Simulation summary

MACE-MPA-0 (machine-learned potential) gives Ti2Co3NiSiGe3 (P1) (-2% uniaxial strain along [100]) an energy difference ΔE with respect to the unstrained lattice of 4.550 meV per atom and a σ (uniaxial, tension positive) of -5.382 GPa. r²SCAN+rVV10 gives hexagonal AlN(11-20) with a monoclinic MoO2(10-1) overlayer (remark: this method failed a lab check: work of separation) an ideal work of separation of 2.05 J/m^2. r²SCAN with HSE06 band edges gives a vacant Lu site in triclinic lutetium digermanate (P-1, no. 2) (site 2i at 0.23 0.45 0.24) (remark: further charges may be stable) an emission linewidth at 300 K for electron capture by the -2 charge state of 0.68 eV. a learned potential gives amorphous Si95Al5 oxynitride with 37% N a volumetric mass density of 2.639 g cm⁻³, a number density n of 79.263 atoms/nm³ and a mean cation coordination number of 4.002. r2SCAN meta-GGA gives tetragonal MgHf2Ga2 (P4/mbm, no. 127) a density of states at the Fermi level of 0.33 per eV per atom. HSE06 hybrid DFT gives Ca2GeTe2F2 (P-4m2) a minimum optical phonon frequency ω_min at the Γ point (imaginary modes negative) of 27.17 cm-1. r2SCAN meta-GGA predicts that ScNb2C2 (C2/c) has an imaginary part of the dielectric constant due to interband transitions at 0.5 eV of 53, an imaginary part of the dielectric constant due to interband transitions at 0.75 eV of 52, an imaginary part of the dielectric constant due to interband transitions at 1 eV of 37, an imaginary part of the dielectric constant due to interband transitions at 1.25 eV of 26, an imaginary part of the dielectric constant due to interband transitions at 1.5 eV of 21 and an imaginary part of the dielectric constant due to interband transitions at 2 eV of 15. r2SCAN meta-GGA gives the (010) orthorhombic BiTi8O7 surface (Cmmm, no. 65) (top layer BiTi2O, then 2 O) a vacuum work function of 2.9 eV. GAM gives CuAlS2 (R3m) an absorption edge at α = 10 μm⁻¹ of 2.854 eV, a R(589 nm) of 23.13 %, a refractive index at a wavelength of 589 nm of 2.846, a k at 589 nm of 0.137, a refractive index at a wavelength of 193 nm of 2.693 and a k at 193 nm of 2.099. Experiment gives CuAlS2 (chalcopyrite, I-42d) a refractive index of 2.4. r²SCAN+rVV10 gives triclinic Na2CrPa2Se6 (P-1, no. 2) a ΔE_hull of 70 meV per atom, an energy of cohesion of 4.64 eV atom⁻¹, a ρ_calc of 5.77 g cm⁻³ and a spin-orbit-corrected formation energy per atom of -1.370 eV atom⁻¹. r²SCAN+rVV10 predicts that Cs3DyY2Se6 (C2/m) has a me*[010] of 0.44 m_0, an effective mass of electrons along the crystallographic a axis of 0.44 m_0 and an effective mass of electrons along the ab-plane normal of 0.57 m_0. r2SCAN meta-GGA gives orthorhombic Sr2CaGa2Ge2 (Immm, no. 71) a mean Bader atomic volume of strontium of 21.6 Å3, a mean Bader atomic volume of calcium of 16.0 Å3, a mean Bader atomic volume of gallium of 25.6 Å3 and a mean Bader atomic volume of germanium of 37.4 Å3. r²SCAN with HSE06 band edges gives a-ZrO2 with a largely disordered Au3Pb overlayer, interfacial oxygen 7 nm⁻² (remark: a learned potential made the glass; doubtful) a p-type Schottky barrier of 2.229 eV. r2SCAN meta-GGA predicts that orthorhombic Mn4GeS8 (F222, no. 22) has a ΔE_hull of 67 meV per atom, an energy of cohesion of 3.84 eV atom⁻¹ and a ρ_calc of 3.47 g cm⁻³. DFT (PBE) predicts that downeyite (selenious anhydride) has a ΔEf of -0.7 eV atom⁻¹. Measurements on it find a formation enthalpy of -225.4 kJ/mol, or -0.7787 eV/atom (tetragonal, 298.15 K). r2SCAN meta-GGA predicts that TaCu (P21/m) has a ρ_calc of 13.72 g cm⁻³, a nearest-neighbor distance averaged over all atoms of 2.577 Å, an a-axis lattice constant of 2.671 Å, a unit cell dimension b of 4.206 Å, a cell parameter along the c axis of 5.435 Å and a lattice parameter β (conventional cell) of 104.2 deg. BEEF-vdW predicts that tetragonal Fe2Ni9Pb (P4/mmm, no. 123) has a D(E) averaged from about 0.4 eV below to about 0.4 eV above EF of 0.852 states/eV per atom, a spin polarization near EF of -49.42 % and a largest single-site spin moment (m_max) of 2.957 μB. r²SCAN+rVV10 and r²SCAN predicts that tetragonal BaSeS2 (P-42_1m, no. 113) has a band center of the strongest IR absorption of 191 cm-1, an intensity of the strongest IR band of 177 km/mol, a total infrared intensity of 763 km/mol and a highest polar LO phonon frequency of 377 cm-1. r²SCAN+rVV10 predicts that cubic ZnSe(111)A with a cubic Li2Te(111) overlayer, coincidence cell 2 has an ideal work of separation of 0.540 J/m^2, a shortest nearest-neighbor distance across the interface of 2.59 Å and a potential step due to the interface dipole of -1.09 eV. optB88-vdW predicts that a neutral vacant Pt site (site 2 of 5) in trigonal Pt5SSe8Te (P3m1, no. 156) (45-atom cell, from the pure elements) (remark: doubtful: it includes the strain energy of another functional's geometry) has a formation energy E_f of 2.4 eV. r2SCAN meta-GGA gives triclinic copper(II) titanate (P-1, no. 2) a root-mean-square displacement of copper atoms along a at 298 K of 0.072 Å, an rms vibrational amplitude of Cu in the b direction at 298 K of 0.074 Å, a root mean square atomic displacement (Cu, ∥ c, 298 K) of 0.063 Å, a root-mean-square displacement of titanium atoms along a at 298 K of 0.068 Å, an rms vibrational amplitude of Ti in the b direction at 298 K of 0.066 Å and a root mean square atomic displacement (Ti, ∥ c, 298 K) of 0.068 Å. DFT (PBEsol) gives interstitial N in Nb2C (P-3m1) an interstitial nitrogen binding energy of 2.73 eV, an excess volume of the cell with one added N atom over the pristine cell of 2.0 Å3 and a N-induced change in net cell magnetic moment (one atom added) of 0.00 μB. r²SCAN+rVV10 predicts that orthorhombic C2H5Cl3O (Pca2_1, no. 29) has a max. phonon frequency of 3282 cm-1, a highest long-wavelength LO phonon frequency ωLO of 3282 cm-1, a mean phonon frequency of 983 cm-1, a θD (from mean phonon frequency) of 1885 K, a width of the widest forbidden frequency range between phonon bands of 1468 cm-1 and an E_ZPE of 182.7 meV per atom. r²SCAN with HSE06 band edges predicts that O on P's site in CdSiP2 (I-42d) (in the growth that favours it most) (remark: further charges may be stable) has a formation energy in the +1 charge state with the Fermi level at the valence band maximum of 0.98 eV, a formation energy in the 0 charge state with the Fermi level at the valence band maximum of 2.67 eV and a formation energy in the -1 charge state with the Fermi level at the valence band maximum of 4.25 eV.